- K2ZnCr2O8·2H2O in No. 15: r2SCAN shifted to the HSE06 gap refractive index in the long-wavelength limit 1.88, electronic contribution to the dielectric constant 3.55, refractive index n (λ = 589 nm) 1.95, birefringence in the long-wavelength limit 0.072, Δn at 589 nm 0.082, Abbe number 19
- BaMo2F8 in No. 71: r2SCAN+U shifted to the HSE06 gap refractive index in the long-wavelength limit 1.64, electronic contribution to the dielectric constant 2.69, refractive index n (λ = 589 nm) 1.66, birefringence in the long-wavelength limit 0.069, Δn at 589 nm 0.074, Abbe number 50